{"formula": "GaBP2", "sg": "Cm", "xc": "DFT-PBEsol", "conventional cell volume [Å³]": 367.6, "number of formula units Z": 6}
{"formula": "LiBaPdH3", "sg": "P63/mmc", "xc": "WC", "conventional cell volume (Z = 2) [Å³]": 170.9}
{"formula": "Ag2TcFCl5", "sg": "I4mm", "xc": "r2SCAN+SOC", "unit-cell volume (18 atoms) [Å³]": 421.9}
{"formula": "HfNb8B12", "sg": "Immm", "xc": "DFT-r2SCAN", "unit-cell volume (Z = 2) [Å³]": 443.5, "volume per atom [Å³]": 10.56}
{"formula": "Fe5Al3B2", "sg": "P4/mbm", "xc": "DFT-r2SCAN", "unit cell volume (Z = 2) [Å³]": 214.8}
{"formula": "cobalt distannide", "sg": "I4/mcm", "xc": "DFT (LDA)", "cell volume V [Å³]": 207.9, "number of formula units Z": 4}
{"formula": "MgIn2Se2S2", "sg": "P1", "xc": "DFT-PBEsol", "unit cell volume [Å³]": 184.3, "number of formula units Z": 1}
{"formula": "BaSrAsI", "sg": "R3m", "xc": "DFT-HSE06", "unit-cell volume (hexagonal axes) [Å³]": 470.5, "number of formula units Z": 3}